Calculated properties

| compound | space group | method | remark | result |
|---|---|---|---|---|
| Cu2In | Cmcm | DFT (r2SCAN) | - | unit-cell volume 179.7 Å³; number of atoms in the cell 12 |
| K2ZnZrSe3S | Cm | DFT (r2SCAN) | - | unit cell volume 826.9 Å³; number of atoms in the cell 32 |
| L11 NiCu | - | EAM (force field) | - | unit cell volume (hexagonal axes) 67.94 Å³; number of atoms in the cell 6; volume per atom 11.32 Å³ |
| RbSb3Se5 | P21/c | r²SCAN+rVV10 | - | conventional cell volume 1082 Å³; number of atoms in the cell 36 |
| Fe4CoGa5 | P4/mmm | SevenNet-l3i5 (machine-learned potential) | - | volume of the conventional unit cell 122.7 Å³; number of formula units Z 1; volume per atom 12.27 Å³ |
| Sr2ZrRuO6 | P4/mmm | SevenNet-0 (machine-learned potential) | - | unit cell volume (Z = 1) 137.8 Å³; volume per atom 13.78 Å³ |
| RhHf7(P2O7)8 | P1 | DFT (r2SCAN) | - | unit cell volume (80 atoms) 1134 Å³ |
| TmCuGe | P63mc | DFT-PBEsol | - | cell volume 109.7 Å³; number of atoms in the cell 6; volume per atom 18.28 Å³ |
| Hf4CuSi4 | C2/m | DFT (r2SCAN) | - | unit cell volume (Z = 2) 293.6 Å³; volume per atom 16.31 Å³ |
| Sc2Ge2S5 | P-3m1 | PBE+D2 | - | volume of the unit cell 183.9 Å³; number of atoms in the cell 9 |
| TiNiCd | P-62m | SevenNet-0 (machine-learned potential) | doubtful: it relaxed to a cell whose proportions differ from the given one's by over 8% | conventional cell volume 142.5 Å³; number of atoms in the cell 9 |
| 3R-silver gallate | - | DFT (LDA) | - | unit cell volume (hexagonal axes) 140.4 Å³; number of formula units Z 3; volume per atom 11.70 Å³ |